Simulation summary

Crystal; Space group; System; measured; Functional; Remark; Result
Na2GaVF8 (sodium gallium vanadium fluoride); Cmmm; -; -; r²SCAN+U; -; magnetization 0.15 T
SmLiP4O12; C2/c; -; -; DFT-r2SCAN; 4f levels left out; "energy above the convex hull 0.0 meV/atom; D_calc 3.48 g/cm3"
K2CeSnSe4 (potassium cerium tin selenide); P2/m; -; -; r²SCAN+rVV10; -; magnetization M 0.00 μB per atom
Mg3Fe3As4O16; P21/c; -; -; r²SCAN+U; -; "mean Mg Bader volume 5.1 Å3; mean Fe Bader volume 11.1 Å3; mean As Bader volume 7.7 Å3; mean O Bader volume 15.3 Å3"
Rb2WF7 (rubidium tungsten fluoride); Pmn21; -; -; r²SCAN+U; -; atomic volume 18.3 Å3/atom
Mg-Ni-Ir-Sn compound MgNiIrSn; I-4m2; -; -; DFT-r2SCAN; metallic, and in good metals electrons carry most of the heat; "bulk-to-shear modulus ratio 2.51; vl 4.76 km s⁻¹; S-wave velocity VS 2.43 km s⁻¹; average sound velocity 2.72 km s⁻¹; Debye temperature 327 K; κL,min 0.87 W m⁻¹ K⁻¹"
LiIrPb2O6 (lithium iridium lead oxide); R3; -; -; DFT-r2SCAN; -; "a 5.582 angstrom; lattice parameter c 13.98 angstrom; D_calc 9.370 g/cm3; average nearest-neighbor distance 2.030 angstrom"
TiPt3Ga; C2/c; -; -; DFT-r2SCAN; -; "intensity reflection coefficient at 450 nm 53 %; intensity reflection coefficient at 550 nm 54 %; intensity reflection coefficient at 633 nm 56 %; intensity reflection coefficient at 650 nm 57 %"
Fe2Cs2P3O8F7; Aea2; -; -; DFT-HSE06; -; calculated band gap 4.21 eV
Hf-Cu-Au compound Hf2Cu3Au; P4mm; -; -; DFT-r2SCAN; -; "σ_abs/V for a small spherical nanoparticle in water at λ = 400–700 nm 13 μm²/μm³; σ_abs/V for a small spherical nanoparticle in water at λ = 700–1350 nm 4.9 μm²/μm³"
Cu2InAlTe4 (copper indium aluminum telluride); I-4; -; -; r²SCAN+rVV10; -; "principal component of the electric field gradient at the indium site -0.54 ×10²¹ V/m²; indium electric field gradient (EFG) asymmetry parameter 0.00; modulus of the indium nuclear quadrupole coupling e²Qq/h 10.1 MHz; maximum indium nuclear quadrupole resonance (NQR) frequency 1.69 MHz; principal component of the electric field gradient at the aluminum site 0.24 ×10²¹ V/m²; aluminum electric field gradient (EFG) asymmetry parameter 0.00"
antimonselite (Sb2Se3); -; using the r2SCAN-rVV10 relaxed structure; band gap 1.2 eV (300 K); r²SCAN+rVV10 with independent particles and HSE06's gap, where absorption reaches 1 per μm; -; calculated Eg (optical) 1.50 eV
amorphous ZrO2 covered by crystalline NbZrN2, interfacial oxygen 4.5 nm⁻²; -; -; -; r²SCAN with HSE06 band edges; "a learned potential made the glass; doubtful"; ΦBp 3.514 eV
BaNiSi (barium nickel silicide); Pnma; -; -; DFT-r2SCAN; -; formation energy -0.53 eV per atom
Sn3F8 (tin fluoride); P21/c; oxygen dopant on a fluorine site, 4e (0.31, 0.04, 0.14); -; r²SCAN+rVV10 with HSE06 band edges; -; PL FWHM (300 K, electron capture, initial charge 0) 0.70 eV
TeSe; P1; -; -; DFT-r2SCAN; -; "average electronic permittivity εel 18.40; average static dielectric constant 24.1; mean polar phonon frequency 14 meV; average phonon energy 13 meV"